We ran HSE06+SOC on the Si–Si0.875Sn0.125 heterointerface, (001) orientation, at the in-plane lattice constant of Si and found that its calculated band gap of Si is 1.123 eV and its calculated band gap of Si0.875Sn0.125 is 0.600 eV.